compound, space group, theory, result
ilmenite-type LiNbO₃, -, r2SCAN, "cell volume (hexagonal axes, Z = 6) 334.8 Å³"
TaSiC₂, P4̄m2, LAK, unit-cell volume 50.19 Å³; number of atoms in the cell 4
V₂MoFe, F4̄3m, MACE-MPA-0 (machine-learned potential), cell volume V (16 atoms) 215.7 Å³
MgZnTi₂O₆, R3, SevenNet-0 (machine-learned potential), unit-cell volume (hexagonal axes) 318.5 Å³; number of formula units Z 3
MgBeO₂, I4̄2d, r2SCAN, volume of the unit cell (16 atoms) 144.6 Å³; volume per atom 9.040 Å³
AlTaO4, C2/m, CHGNet 0.3.0 (machine-learned potential), conventional cell volume 290.8 Å³; number of atoms in the cell 24
Nb₄CoPt₃Ge₄, Pm, PBEsol, unit-cell volume 182.7 Å³; number of atoms in the cell 12
In₂NAs, R3m, PBEsol, unit cell volume (hexagonal axes) 509.6 Å³; number of atoms in the cell 24
SrSnS₂, R3̄m, PET-OMAD-S (machine-learned potential), unit cell volume (hexagonal axes) 306.3 Å³; number of atoms in the cell 12; volume per atom 25.53 Å³
Cu₂Mn₃O₈, C2/m, r2SCAN, unit cell volume 286.8 Å³; number of formula units Z 2
CaGd₄O₇, P1̄, r2SCAN, unit cell volume 717.1 Å³; number of atoms in the cell 48; volume per atom 14.94 Å³
TiBe₁₅Si₁₆As₃₂, I4̄, r2SCAN, volume of the unit cell (128 atoms) 2460 Å³
AgZr2, Fd-3m, PBE, unit cell volume 2074 Å³; number of atoms in the cell 96
Sc2Se2S, Fddd, r2SCAN, volume of the conventional unit cell (80 atoms) 1857 Å³; volume per atom 23.21 Å³
TiSiC2, R3m, WC, unit-cell volume (hexagonal axes) 139.2 Å³; number of atoms in the cell 12
GdHS, P-6m2, r2SCAN, unit-cell volume (3 atoms) 47.10 Å³
La₅Ni₂Sn, Ima2, PBEsol, volume of the conventional unit cell 865.0 Å³; number of atoms in the cell 32
LiBeP, R3m, r2SCAN, "conventional cell volume (hexagonal axes, 45 atoms) 566.5 Å³"
Sn₂Si₃Ge₃, Cm, r2SCAN, volume of the unit cell 389.5 Å³; number of atoms in the cell 16; volume per atom 24.34 Å³
SrPt₂GeAl, I4̄m2, rev-vdW-DF2, unit cell volume 201.1 Å³; number of formula units Z 2
Ga₂PBi, I4̄2d, PET-MAD-S 1.6 (machine-learned potential), cell volume V 405.7 Å³; number of atoms in the cell 16
YHf₂B₆, P6/mmm, r2SCAN, unit cell volume (Z = 1) 95.13 Å³
Ba5Bi2O9Cl2, R32, r2SCAN, "cell volume (hexagonal axes, 54 atoms) 1197 Å³"
IrBi₂, Pnnm, PBEsol, conventional cell volume 149.6 Å³; number of atoms in the cell 6; volume per atom 24.93 Å³